TiHf₅Ba₆O₁₈ in P4/mmm, #123; a learned potential, harmonic, at constant volume, without any electrons' part, on a structure that the potential relaxed and DFT didn't; harmonic phonon heat capacity at 298 K calculated with a machine-learned potential 618 J/(mol K)
RuCuO₃ in P2/m, #10; PET-OMat, harmonic, at constant volume, on a structure that the potential relaxed and DFT didn't; harmonic phonon heat capacity at 298 K calculated with a machine-learned potential 95.5 J/(mol K)
ZrC2N4 in Pbcn; PET-MAD, harmonic, at constant volume, on a structure that the potential relaxed and DFT didn't; harmonic phonon heat capacity at 298 K calculated with a machine-learned potential 90.3 J/(mol K)
Bi₄NiY₂ in Pccm, #49; PET-MAD, harmonic, at constant volume, on a structure that the potential relaxed and DFT didn't; harmonic phonon heat capacity at 298 K calculated with a machine-learned potential 171.5 J/(mol K)
TiAl₂InO₆ in R32, #155; PET-MAD, harmonic, at constant volume, on a structure that the potential relaxed and DFT didn't; harmonic phonon heat capacity at 298 K calculated with a machine-learned potential 177 J/(mol K)
TiCu5 in F-43m, element: Ti; a learned potential, harmonic, at constant volume, without any electrons' part, on a structure that the potential relaxed and DFT didn't; harmonic phonon heat capacity at 298 K calculated with a machine-learned potential 140.4 J/(mol K)
Al₆Ga₉Tl₂Sr₆Ge₃₁ in R3, #146, element: Sr; a learned potential, harmonic, at constant volume, without any electrons' part, on a structure that the potential relaxed and DFT didn't; harmonic phonon heat capacity at 298 K calculated with a machine-learned potential 1264 J/(mol K)
BaCoInO4 in C2/c; PET-OMat, harmonic, at constant volume, on a structure that the potential relaxed and DFT didn't; harmonic phonon heat capacity at 298 K calculated with a machine-learned potential 147.7 J/(mol K)
Zr₇La₈SrN₁₆ in P1̄, #2; a learned potential, harmonic, at constant volume, without any electrons' part, on a structure that the potential relaxed and DFT didn't; harmonic phonon heat capacity at 298 K calculated with a machine-learned potential 666 J/(mol K)
CaFe2O4 in Cmcm; a learned potential, harmonic, at constant volume, without any electrons' part, on a structure that the potential relaxed and DFT didn't; harmonic phonon heat capacity at 298 K calculated with a machine-learned potential 136.5 J/(mol K); vs experimental value: CaFe2O4 (Pnma): heat capacity 153.6 J/(mol K) (298 K)
Al₂GeO₅ in C2/c, #15; a learned potential, harmonic, at constant volume, without any electrons' part, on a structure that the potential relaxed and DFT didn't; harmonic phonon heat capacity at 298 K calculated with a machine-learned potential 127.2 J/(mol K)
monoclinic V₆C₅ in C2/m, #12, element: V; a learned potential, harmonic, at constant volume, without any electrons' part, on a structure that the potential relaxed and DFT didn't; harmonic phonon heat capacity at 298 K calculated with a machine-learned potential 184 J/(mol K)
SrMg4O5 in Pmmn; PET-MAD, harmonic, at constant volume, on a structure that the potential relaxed and DFT didn't; harmonic phonon heat capacity at 298 K calculated with a machine-learned potential 193 J/(mol K)
Ag2RhSiSe5 in P21/m; PET-MAD, harmonic, at constant volume, on a structure that the potential relaxed and DFT didn't; harmonic phonon heat capacity at 298 K calculated with a machine-learned potential 209.7 J/(mol K)
Cu2SnTaTe5 in P2; PET-MAD, harmonic, at constant volume, on a structure that the potential relaxed and DFT didn't; harmonic phonon heat capacity at 298 K calculated with a machine-learned potential 217.8 J/(mol K)
Ba₂O₃ in I4₁/amd, #141; PET-MAD, harmonic, at constant volume, on a structure that the potential relaxed and DFT didn't; harmonic phonon heat capacity at 298 K calculated with a machine-learned potential 110.5 J/(mol K)
Zn3PtO5 in Pmn21; PET-MAD, harmonic, at constant volume, on a structure that the potential relaxed and DFT didn't; harmonic phonon heat capacity at 298 K calculated with a machine-learned potential 173.7 J/(mol K)
SnZrNiO₆ in P321, #150; PET-MAD, harmonic, at constant volume, on a structure that the potential relaxed and DFT didn't; harmonic phonon heat capacity at 298 K calculated with a machine-learned potential 164.7 J/(mol K)
Ir₂CaO₅ in Pnnm, #58; PET-OMat, harmonic, at constant volume, on a structure that the potential relaxed and DFT didn't; harmonic phonon heat capacity at 298 K calculated with a machine-learned potential 148.8 J/(mol K)
TiBaN₂ in P4/nmm, #129; a learned potential, harmonic, at constant volume, without any electrons' part, on a structure that the potential relaxed and DFT didn't; harmonic phonon heat capacity at 298 K calculated with a machine-learned potential 78.4 J/(mol K)
BaAs2 in Pc; a learned potential, harmonic, at constant volume, without any electrons' part, on a structure that the potential relaxed and DFT didn't; harmonic phonon heat capacity at 298 K calculated with a machine-learned potential 72.3 J/(mol K)
SnMo₃Nb₃Ge in R3, #146; a learned potential, harmonic, at constant volume, on a structure that the potential relaxed and DFT didn't; harmonic phonon heat capacity at 298 K calculated with a machine-learned potential 185.6 J/(mol K)
Nd₂O₄ in C2/m, #12; a learned potential, harmonic, at constant volume, without any electrons' part, on a structure that the potential relaxed and DFT didn't; harmonic phonon heat capacity at 298 K calculated with a machine-learned potential 122.4 J/(mol K)
Sn₄Al₂Ru in C2, #5; PET-MAD, harmonic, at constant volume, on a structure that the potential relaxed and DFT didn't; harmonic phonon heat capacity at 298 K calculated with a machine-learned potential 161.7 J/(mol K)
Cu₂WScC in C2/m, #12; PET-MAD, harmonic, at constant volume, on a structure that the potential relaxed and DFT didn't; harmonic phonon heat capacity at 298 K calculated with a machine-learned potential 107.0 J/(mol K)
SnSiO4 in P-1; a learned potential, harmonic, at constant volume, on a structure that the potential relaxed and DFT didn't; harmonic phonon heat capacity at 298 K calculated with a machine-learned potential 97.2 J/(mol K)
Sn₂MnHf in Pbam, #55; PET-OMat, harmonic, at constant volume, on a structure that the potential relaxed and DFT didn't; harmonic phonon heat capacity at 298 K calculated with a machine-learned potential 96.0 J/(mol K)
GeTeSe4 in P21/m; PET-MAD, harmonic, at constant volume, on a structure that the potential relaxed and DFT didn't; harmonic phonon heat capacity at 298 K calculated with a machine-learned potential 143.4 J/(mol K)
MgTa2O5 in Cmc21; PET-MAD, harmonic, at constant volume, on a structure that the potential relaxed and DFT didn't; harmonic phonon heat capacity at 298 K calculated with a machine-learned potential 149.6 J/(mol K)
Na3LiMg4Al2P6O24 in Cc, element: Mg; a learned potential, harmonic, at constant volume, on a structure that the potential relaxed and DFT didn't; harmonic phonon heat capacity at 298 K calculated with a machine-learned potential 640 J/(mol K)
NaLi7Be4F16 in Pm, element: Li; a learned potential, harmonic, at constant volume, on a structure that the potential relaxed and DFT didn't; harmonic phonon heat capacity at 298 K calculated with a machine-learned potential 526 J/(mol K)
HfCu₂Sr₂S₅ in C2/m, #12; a learned potential, harmonic, at constant volume, without any electrons' part, on a structure that the potential relaxed and DFT didn't; harmonic phonon heat capacity at 298 K calculated with a machine-learned potential 231 J/(mol K)